KCa2Nb3O10 in P21/m
functional: DFT-r2SCAN
unit cell volume (Z = 4): 882.6 Å³

W₆Si₃CN₂ in P2
functional: r2SCAN-L
cell volume V: 156.5 Å³
number of atoms in the cell: 12

RhAg in P-3m1
functional: MACE-MPA-0 (machine-learned potential)
volume of the unit cell (Z = 2): 64.08 Å³

NiCu in Fdd2
functional: DFT-PBEsol
cell volume V (32 atoms): 346.2 Å³

LiPb in R-3m
functional: DFT-r2SCAN
cell volume V (hexagonal axes, 6 atoms): 141.2 Å³
volume per atom: 23.53 Å³

Pa₂AsS in P4/mmm
functional: DFT-r2SCAN
unit cell volume (4 atoms): 90.84 Å³

rock-salt YS in Fm-3m
functional: PET-OMat-S (machine-learned potential)
cell volume: 168.8 Å³
number of formula units Z: 4

Sc₄AsP₂Te in Cmmm
functional: MS0
unit cell volume: 335.5 Å³
number of formula units Z: 2

PtC₄O₂N₂H₁₀Cl₂ in P-1
functional: r2SCAN+rVV10
unit cell volume: 217.1 Å³
number of formula units Z: 1
volume per atom: 10.34 Å³

Li₂Pt₃B in P4₃32
functional: PBE0
volume of the unit cell: 311.8 Å³
number of atoms in the cell: 24

wolframite-type iron tungstate
functional: revPBE+D3
remark: D3 may have made this false
unit cell volume: 133.9 Å³
number of formula units Z: 2

NaLaZr₂O₆ in Fm-3m
functional: PET-OMat-S (machine-learned potential)
volume of the conventional unit cell (Z = 4): 568.2 Å³

BaSrMg₂Ta₂N₆ in Amm2
functional: DFT-r2SCAN
unit cell volume: 344.4 Å³
number of formula units Z: 2

Li4Zn4AsP3 in P-43m
functional: PET-OMat-S (machine-learned potential)
volume of the unit cell: 195.4 Å³
number of atoms in the cell: 12
volume per atom: 16.28 Å³

K₂PtH₄ in I4/mmm
functional: DFT-PBEsol
unit cell volume (Z = 2): 246.1 Å³

Al₅P₃O₃ in Pmm2
functional: DFT-r2SCAN
unit cell volume (11 atoms): 196.5 Å³

Sc₂InN₃ in P2₁/m
functional: PET-OMat-S (machine-learned potential)
unit cell volume: 144.2 Å³
number of formula units Z: 2
volume per atom: 12.02 Å³

PbSn₂HgSe₄ in P2/m
functional: DFT-PBEsol
unit cell volume: 207.5 Å³
number of atoms in the cell: 8
volume per atom: 25.94 Å³

Pt₃Ni₂Al in Cmmm
functional: HISS
remark: doubtful
volume of the unit cell (Z = 4): 328.8 Å³

YbTa₂Te₄ in Pmm2
functional: r2SCAN+rVV10
volume of the unit cell (Z = 1): 192.6 Å³

TbPO4 in I41/amd
functional: optB86b-vdW
unit cell volume: 291.4 Å³
number of atoms in the cell: 24

Nb₆AlPb in Pm-3
functional: DFT-HSE06
unit cell volume (Z = 1): 143.9 Å³

PaPu₆O₁₂ in R-3
functional: DFT-r2SCAN
conventional cell volume (hexagonal axes): 875.5 Å³
number of atoms in the cell: 57
volume per atom: 15.36 Å³

NiAuSn₂ in P-3m1
functional: MACE-MPA-0 (machine-learned potential)
cell volume (Z = 1): 81.51 Å³